Simulation summary

Crystal  Symmetry  Case  Theory  Result  measured
ScTi3Ru4  Im-3m  -  GGA-PBEsol  average linear CTE at 300 K 7.088 ppm/°C; thermodynamic Grüneisen parameter γth at 300 K 1.737; CP(T = 300 K) 186.00 J/(mol K); entropy at 298.15 K 216.48 J/(mol K)  -
La3NpO8  C2/c  element: Np  harmonic phonons in HSE06 (as a correction to r2SCAN's)  first phononic band gap edge ratio ω_top/ω_bottom from HSE06 (1 when there is no gap) 1.05; HSE06 zero-point energy 53.9 meV atom⁻¹; vibrational contribution to the entropy at T = 298 K at the HSE06 level 298 J/(mol K); CV (298 K, harmonic, HSE06) 247 J/(mol K); mean vibration frequency ⟨ω⟩ of neptunium atoms at the HSE06 level 191 1/cm; average force constant of neptunium (HSE06) 926 N/m  -
NaInS2  R-3m  -  GGA-PBEsol  entropy at 298.15 K 128.72 J/(mol K)  -
In3NP2  P3m1  -  GGA-PBEsol  entropy at 298.15 K 183.84 J/(mol K)  -
Zr6OsBi2  P-62m  element: Os  PBEsol, harmonic  ratio of upper to lower edge frequency of the lowest phonon band gap (PBEsol, 1 if no gap) 1.13; harmonic ZPVE at the GGA-PBEsol level 24.0 meV atom⁻¹; PBEsol vibrational entropy S_vib at 298 K 356.4 J/(mol K); average Os vibrational frequency (PBEsol) 86 1/cm; mean force constant of Os (PBEsol) 113 N/m; single-axis r.m.s. vibration amplitude of osmium at 0 K calculated with the PBEsol functional 0.0386 Å  -
SrCdBiH  P6_3mc  element: Sr  PET-OMAD, harmonic, on a structure that the potential relaxed and DFT didn't  ω_upper/ω_lower of the lowest phonon gap (MLIP, 1 if none) 1.23; zero-point vibrational energy (ZPVE) from a machine-learning interatomic potential 44.9 meV atom⁻¹; vibrational entropy at 298 K from a machine-learning potential 156.0 J/(mol K); MLIP-predicted mean strontium phonon frequency 90 1/cm; mean force constant ⟨F⟩ of strontium calculated with a machine-learning interatomic potential 46 N/m; 1D u_rms (Sr, 0 K, ML potential) 0.0498 Å  -
Ag2AlGaTe4  I-4  -  GGA-PBEsol  average linear CTE at 300 K 6.093 ppm/°C; thermodynamic Grüneisen parameter γth at 300 K 0.683; CP(T = 300 K) 191.68 J/(mol K); entropy at 298.15 K 343.68 J/(mol K)  -
Ra2AcTaO6  C2/m  -  PBEsol, harmonic, at constant volume  constant-volume heat capacity at 298 K (PBEsol, harmonic approximation) 214 J/(mol K)  -
Cs2NaBi  F-43m  temperature: 300  PET-OMAD, anharmonic (SCPH), at 300 K (on a structure that the potential relaxed and DFT didn't)  volume at 300 K from SCPH with a machine-learned potential 42.44 Å³/atom; S_vib (300 K, SCPH, MLIP) 229.6 J/(mol K)  -
LiRh2Sb  Fm-3m  element: Sb  PBEsol, harmonic  ratio of upper to lower edge frequency of the lowest phonon band gap (PBEsol, 1 if no gap) 1.8; harmonic ZPVE at the GGA-PBEsol level 40.0 meV atom⁻¹; PBEsol vibrational entropy S_vib at 298 K 115.6 J/(mol K); average Sb vibrational frequency (PBEsol) 164 1/cm; mean force constant of Sb (PBEsol) 216 N/m; single-axis r.m.s. vibration amplitude of antimony at 0 K calculated with the PBEsol functional 0.0316 Å  -
K2Pb2Hg4S7  P-42_1m  element: K  a learned potential, harmonic, on a structure that the potential relaxed and DFT didn't  ω_upper/ω_lower of the lowest phonon gap (MLIP, 1 if none) 1; zero-point vibrational energy (ZPVE) from a machine-learning interatomic potential 24.7 meV atom⁻¹; vibrational entropy at 298 K from a machine-learning potential 662 J/(mol K); MLIP-predicted mean potassium phonon frequency 102 1/cm; 1D u_rms (K, 298 K, ML potential) 0.179 Å  -
rock-salt CsF  Fm-3m  -  GGA-PBEsol  average linear CTE at 300 K 35.09 ppm/°C; thermodynamic Grüneisen parameter γth at 300 K 1.790; CP(T = 300 K) 51.36 J/(mol K); entropy at 298.15 K 92.56 J/(mol K)  linear thermal expansion coefficient 31.7 10⁻⁶/K (B1, 303 to 348 K), Grüneisen parameter 1.49 (NaCl structure, 298 K, thermal expansion data), heat capacity 51.1 J/(mol K) (298 K), standard entropy 93 J/(mol K) (298 K)
CaZn2P2  P-3m1  -  PET-OMAD-S (machine-learned potential)  lowest zone-center optical phonon frequency (negative if imaginary) 89.84 1/cm; average linear CTE at 300 K 11.55 ppm/°C; basal-plane linear expansion coefficient α⊥ at 300 K 12.00 ppm/°C; linear expansion coefficient α∥c at 300 K 10.65 ppm/°C; thermodynamic Grüneisen parameter γth at 300 K 1.199; CP(T = 300 K) 116.00 J/(mol K)  -
CsCl-type CaTl  Pm-3m  -  LDA  average linear CTE at 300 K 18.61 ppm/°C; thermodynamic Grüneisen parameter γth at 300 K 1.568; CP(T = 300 K) 50.54 J/(mol K); entropy at 298.15 K 94.08 J/(mol K)  -
Ag2CaCdBr6  R-3  temperature: 300  PET-OMAD, anharmonic (SCPH), at 300 K (on a structure that the potential relaxed and DFT didn't)  volume at 300 K from SCPH with a machine-learned potential 28.20 Å³/atom; S_vib (300 K, SCPH, MLIP) 488 J/(mol K)  -
Pd3Tl2Se2  R-3m  -  PBEsol, quasi-harmonic to first order, at constant pressure  isobaric heat capacity Cp at 300 K (PBEsol) 177.8 J/(mol K)  -